## ZnHg4SSeTe3 (Cm)
r²SCAN results
minimum optical phonon frequency ω_min at the Γ point (imaginary modes negative): 13.08 cm-1